Compound  Space group  Method  Result
V6InAl  Pm-3  r²SCAN  NN V–V separation 2.40 Å; shortest V–Al bond length 2.75 Å; shortest V–In bond length 2.78 Å
LaAl  Pbcm  r²SCAN  NN Al–Al separation 2.76 Å; shortest La–Al bond length 3.23 Å